- SrCu2Sn (R-3m): DFT (r2SCAN) volume of the conventional unit cell (hexagonal axes) 273.8 Å³, number of formula units Z 3
- Ir2ZnSn2 (P-3m1): DFT (r2SCAN) volume of the conventional unit cell 90.40 Å³, number of atoms in the cell 5
- NaTlS (P3m1): DFT-PBEsol volume of the conventional unit cell (Z = 1) 79.54 Å³
- Ag2Cr3Se5STe (P31m): DFT-PBEsol volume of the conventional unit cell 223.2 Å³, number of formula units Z 1
- NbC2O4 (P-1): r2SCAN+rVV10 volume of the conventional unit cell 199.8 Å³, number of atoms in the cell 14, volume per atom 14.27 Å³
- Na18MnV5Cl36 (P-1): hybrid DFT (HSE06) volume of the conventional unit cell (60 atoms) 1390 Å³, volume per atom 23.16 Å³
- Ca4CdIn3 (I4/mmm): DFT (r2SCAN) volume of the conventional unit cell 450.7 Å³, number of atoms in the cell 16
- MnPdCu6 (P-6m2): DFT (r2SCAN) volume of the conventional unit cell 99.04 Å³, number of atoms in the cell 8
- RbCrBr3 (P63/mmc): DFT-PBE volume of the conventional unit cell (Z = 2) 317.0 Å³, volume per atom 31.70 Å³
- HgAlSbTe (R3m): DFT-PBEsol volume of the conventional unit cell (hexagonal axes, 12 atoms) 378.7 Å³
- Sr2TeBr2 (C2/m): r2SCAN+D3(BJ) volume of the conventional unit cell (Z = 2) 369.7 Å³
- TiWAlC (P-6m2): PET-OMAD-S (machine-learned potential) volume of the conventional unit cell 105.4 Å³, number of atoms in the cell 8
- CuAlSeTe (Cc): DFT-PBEsol volume of the conventional unit cell (Z = 4) 382.6 Å³
- ZnHfN2 (P3m1): DFT (r2SCAN) volume of the conventional unit cell 48.19 Å³, number of formula units Z 1
- Th3SbN3 (C2/m): DFT (r2SCAN) volume of the conventional unit cell (Z = 4) 607.0 Å³, volume per atom 21.68 Å³
- zinc-blende CdS (F-43m): PBE+D3(BJ) volume of the conventional unit cell (8 atoms) 199.5 Å³, volume per atom 24.93 Å³
- Ti2Se (P63/mmc): OFR2 volume of the conventional unit cell 103.3 Å³, number of atoms in the cell 6
- TaGa3 (Fmmm): hybrid DFT (HSE06) volume of the conventional unit cell (Z = 4) 250.6 Å³
- Hf3AlN (Cmcm): HISS volume of the conventional unit cell 331.4 Å³, number of atoms in the cell 20
- Ba3ZrTi2O9 (Amm2): DFT-PBEsol volume of the conventional unit cell 396.9 Å³, number of atoms in the cell 30, volume per atom 13.23 Å³
- NiC2N2S2 (P-1): rVV10 volume of the conventional unit cell 112.0 Å³, number of formula units Z 1, volume per atom 16.00 Å³
- AgAuSc2O4 (P-6m2): DFT (r2SCAN) volume of the conventional unit cell 110.3 Å³, number of formula units Z 1
- NaPSeTe (R3m): DFT-PBEsol volume of the conventional unit cell (hexagonal axes, 12 atoms) 283.9 Å³, volume per atom 23.66 Å³
- ZrNiAuAl (P-3m1): hybrid DFT (HSE06) volume of the conventional unit cell 131.4 Å³, number of formula units Z 2